DFT results

Within r2SCAN, V6Rh5Pd in Pm is found to have a unit cell volume (Z = 1) of 163.0 Å³.
Li2TiGe2O7 in C2/c was studied in r2SCAN, where its unit cell volume (48 atoms) equals 509.3 Å³.